Simulation summary

C2H8Cl3CuN (dimethylammonium copper trichloride) (C2/c, No. 15) by r²SCAN+rVV10 -> Cu NQCC (absolute value) 70.6 MHz, maximum copper nuclear quadrupole resonance (NQR) frequency 36.9 MHz